Computed values

At the HSE level, Co(NH₃)₆(SeCN)Cl₂ in No. 12 shows a calculated Eg^dir of 4.28 eV and a calculated band gap with SOC of 4.17 eV.
At the GGA-PBEsol level, Ti₃NbFe₂ in No. 123 shows a C33 of 249.9 GPa, a C44 of 72.87 GPa, a VRH Poisson's ratio of 0.331, a longitudinal acoustic velocity (polycrystalline average) of 6.293 km s⁻¹, a vt (polycrystal) of 3.165 km s⁻¹ and a Debye temperature (elastic) of 439.0 K.